Crystal & Space group & Case & Theory & Result \\
\hline
ScNiBi2 & P4/nmm & on the lattice of GdNiBi2 & PBEsol & D(E) averaged from about 0.2 eV below to about 0.2 eV above EF 0.648 states/eV per atom \\
Ti2NbC2N & No. 38 & - & HSE06 & D(E) averaged from about 0.2 eV below to about 0.2 eV above EF 0.597 states/eV per atom \\
Zn2Cd2S2TeSe & P4/mmm & - & r2SCAN & D(E) averaged from about 0.2 eV below to about 0.2 eV above EF 0.183 states/eV per atom \\
Sc2AsTe & No. 166 & - & PBEsol & D(E) averaged from about 0.2 eV below to about 0.2 eV above EF 0.455 states/eV per atom; average vF 4.791 10⁵ m/s \\